First-principles data

Crystal, Symmetry, Theory, Result
monoclinic BaIS, "C2/m, monoclinic", r2SCAN meta-GGA, cell volume V 446.3 Å³; number of formula units Z 4
monoclinic IrLa2O6, "P21/c, monoclinic", r2SCAN meta-GGA, volume of the unit cell 244.1 Å³; number of formula units Z 2
rhombohedral Co3NiZr2, "R-3m, rhombohedral", EAM (force field), "unit cell volume (hexagonal axes, Z = 3) 247.8 Å³"
Zr3Si, Pnma, r2SCAN meta-GGA, volume of the unit cell 334.6 Å³; number of atoms in the cell 16; volume per atom 20.91 Å³